First-principles data

When Rb₃K₂AuBi₂ [R3̄m] is calculated with r2SCAN+rVV10 (remark: without LO-TO splitting), the highest zone-center phonon frequency is 143 cm⁻¹.
When Cu₂CdSiTe₂S₂ [Fmm2] is calculated with HSE06 (remark: without LO-TO splitting), the highest zone-center phonon frequency is 460 cm⁻¹.
When Cu₂GaBS₄ [I4̄] (+4.5% strain along the [100] axis, no transverse cell relaxation) is calculated with PET-OMAD-S+D3(BJ) (machine-learned potential) (remark: without LO-TO splitting), the highest zone-center phonon frequency is 599 cm⁻¹.
When Ca2SF2 [P-3m1] is calculated with HSE06 (remark: without LO-TO splitting), the highest zone-center phonon frequency is 330 cm⁻¹.
When Lu₂SiSe [R3̄m] is calculated with MACE-MPA-0 (machine-learned potential) (remark: without LO-TO splitting), the highest zone-center phonon frequency is 278 cm⁻¹.
We ran r²SCAN on AgFeOSe [P4/nmm] (remark: has imaginary modes; without LO-TO splitting) and found that its highest zone-center phonon frequency is 548 cm⁻¹.
When RhS2O6F2 [P-1] is calculated with r2SCAN+rVV10 (remark: without LO-TO splitting), the highest zone-center phonon frequency is 1279 cm⁻¹.
We ran r²SCAN on Ca2Mg5Si8O22F2 [C2/m] (remark: without LO-TO splitting) and found that its highest zone-center phonon frequency is 1139 cm⁻¹.
We ran PET-OMat-S (machine-learned potential) on Cu₄ZnGa₃ [R3̄m] (remark: without LO-TO splitting) and found that its highest zone-center phonon frequency is 182 cm⁻¹.
When W₈Pd [I4/mmm] is calculated with GGA-PBEsol (remark: without LO-TO splitting), the highest zone-center phonon frequency is 205 cm⁻¹.
We ran r²SCAN on CuSi₂P₃ [Imm2] (remark: without LO-TO splitting) and found that its highest zone-center phonon frequency is 528 cm⁻¹.
When CuAgSb₂O₄ [Pmn2₁] is calculated with MACE-MPA-0 (machine-learned potential) (remark: doubtful: it relaxed to a cell whose proportions differ from the given one's by over 8%; without LO-TO splitting), the highest zone-center phonon frequency is 539 cm⁻¹.